First-principles data

ScHfO₃F in No. 14 by r2SCAN → shear modulus 84 GPa, elastic modulus (E) 217 GPa
SrAu₂Zn₃ in No. 191 by r2SCAN → CIELAB lightness L* 88, colour parameter a* -1, b* value 7, colour coordinate C* (CIELAB) 7
Ti₅Te₄ in No. 87, spin-paired calculation by r2SCAN → shear modulus 33 GPa, elastic modulus (E) 85.5 GPa
BaMg6 in Pnma by r2SCAN → number of electrons in occupied 5p states per Ba atom 6.0, occupied Ba 5p band center relative to the Fermi level -13.96 eV